Calculated properties

According to DFT-r2SCAN, Zr36Cd15In3N19 (#156) has a unit cell volume (Z = 1) of 1269 Å³. According to rVV10, HfMoSe3Te (#156) has a volume of the unit cell of 147.9 Å³ and a number of atoms in the cell of 6. At the DFT-r2SCAN level, 2H-BaNiO3 shows a volume of the conventional unit cell (Z = 2) of 132.2 Å³. According to DFT-PBEsol, CdO (F-43m) has a unit cell volume (8 atoms) of 130.6 Å³ and a volume per atom of 16.32 Å³. According to optB88-vdW, cubic spinel Ge3N4 has a volume of the unit cell (Z = 8) of 573.4 Å³. At the DFT-PBEsol level, ordered Ga0.6Al0.4P0.4Sb0.6 (#119) shows a unit cell volume of 502.9 Å³ and a number of atoms in the cell of 20. At the PET-OMat-S (machine-learned potential) level, InGaSb2 (C222) shows a conventional cell volume of 210.1 Å³, a number of formula units Z of 2 and a volume per atom of 26.26 Å³. At the r²SCAN+rVV10 level, In4SbTe3 (I4/mmm) shows a volume of the unit cell of 464.6 Å³ and a number of formula units Z of 2. According to DFT-r2SCAN, Ti2Ir (#140) has a cell volume of 203.3 Å³ and a number of formula units Z of 4. According to r²SCAN+rVV10, Li2PbSn2 (#139) has a volume of the conventional unit cell (Z = 2) of 224.4 Å³. At the PBEsol0 level, ordered Bi2AsSe1.5S0.5 (#8) shows a unit-cell volume (20 atoms) of 528.4 Å³. At the DFT (LDA) level, BN (#187) shows a unit cell volume of 34.20 Å³ and a number of atoms in the cell of 4.